Simulation summary

Formula & Space group & System & Functional & Remark & Surface energy [J/m²] \\
\hline
B2CNdRh2 & #139 & (112) surface, terminated by B over NdRh2C & DFT (r2SCAN) & - & 1.69 \\
Ga$_{8}$Sn & I4/mmm, tetragonal & (100) facet, 8.7 Å film & DFT (r2SCAN) & - & 0.34 \\
baryte (BaSO$_{4}$) & - & (001) facet & DFT (r2SCAN) & - & 0.41 \\
LiAu$_{3}$Ga$_{3}$ & R-3, rhombohedral & (21-31) facet & DFT (r2SCAN) & - & 0.81 \\
HfS$_{3}$ & P2$_{1}$/m, monoclinic & (001) facet, outermost layer 2 S, subsurface Hf & r2SCAN+rVV10 & - & 0.17 \\
SiS & Pnma, orthorhombic & (101) facet & r2SCAN+D4 & - & 0.15 \\
SrMg2Ag & Cmcm & (001) surface, ending in Mg over SrAg & DFT (r2SCAN) & - & 0.78 \\
KAg$_{9}$Zn$_{2}$ & I4$_{1}$/amd, tetragonal & (110) facet & DFT (r2SCAN) & - & 0.76 \\
BaRhPb & Pnma, orthorhombic & (201) facet & r2SCAN+rVV10 & - & 0.83 \\
LiYbO$_{2}$ & I4$_{1}$/amd, tetragonal & (101) facet, outermost layer Li$_{2}$O$_{2}$, subsurface Yb$_{2}$O & DFT (r2SCAN) & - & 0.93 \\
Ba$_{2}$La$_{2}$O$_{5}$ & Pnma, orthorhombic & (001) facet & DFT (r2SCAN) & perhaps lowered by a distortion & 0.71 \\
Y$_{4}$RhNi & C2/c, monoclinic & (001) facet, 7.6 Å film & DFT (r2SCAN) & - & 1.14 \\
Ti$_{2}$ZnGe$_{3}$ & Amm2, orthorhombic & (010) facet, 9.1 Å film & r2SCAN+D3(BJ) & - & 2.29 \\
Fe$_{8}$AsS$_{7}$ & P4mm, tetragonal & (001) facet & DFT (r2SCAN) & - & 0.05 \\
AlTi$_{4}$N$_{3}$ & P6$_{3}$/mmc, hexagonal & (10-12) facet & DFT (r2SCAN) & - & 2.16 \\
Hf$_{2}$Zr$_{3}$N$_{4}$ & C2/m, monoclinic & (30-1) facet & DFT (r2SCAN) & - & 1.67 \\
V$_{2}$In & I4/mmm, tetragonal & (110) facet, 11.2 Å film & optB88-vdW & doubtful: it includes the strain energy of another functional's geometry & 1.85 \\
Ti$_{6}$BN$_{3}$ & P2$_{1}$/m, monoclinic & (10-2) facet & DFT (r2SCAN) & - & 2.28 \\
CaSe & P63/mmc & (10-10) surface & DFT (r2SCAN) & - & 0.57 \\
KTlBiF6 & P3 & (01-11) surface & DFT (r2SCAN) & - & 0.31 \\
Ag$_{3}$FeV$_{2}$O$_{8}$ & C2/c, monoclinic & (11-4) facet, outermost layer O, subsurface O and O & r2SCAN+U & - & 0.53 \\
YRuO$_{3}$ & Pnma, orthorhombic & (100) facet, 8.7 Å film & DFT (r2SCAN) & - & 1.66 \\
LaTaN$_{3}$ & P2$_{1}$/c, monoclinic & (110) facet & DFT (r2SCAN) & - & 1.44 \\
ordered CdSb$_{0.5}$As$_{0.5}$ & Pca2$_{1}$, orthorhombic & (010) facet & r2SCAN+rVV10 & - & 0.54 \\
Ag$_{2}$CdSiS$_{4}$ & Pc, monoclinic & (110) facet & r2SCAN+rVV10 & - & 0.43 \\
L21 Fe$_{2}$TiGa & - & (311) facet & DFT (r2SCAN) & - & 1.84 \\
MgRh2PdBi2 & Cmmm & (001) surface & DFT (r2SCAN) & - & 0.57 \\
MoAl$_{4}$ & Cm, monoclinic & (021) facet & DFT (r2SCAN) & - & 1.54 \\
Rb2Ni(SeO4)2·6H2O & P21/c & (100) surface, ending in O over O and RbH3 & r2SCAN+U & - & 0.29 \\
Ag$_{2}$CdSiSe$_{2}$S$_{2}$ & C2, monoclinic & (001) facet, outermost layer a half-occupied layer of Cd, subsurface Se & DFT (r2SCAN) & - & 0.46 \\
GaSn$_{9}$ & I-4, tetragonal & (001) facet & DFT (r2SCAN) & - & 0.70 \\
V3Mo2B6 & Cmmm & (151) surface & DFT (r2SCAN) & - & 3.06 \\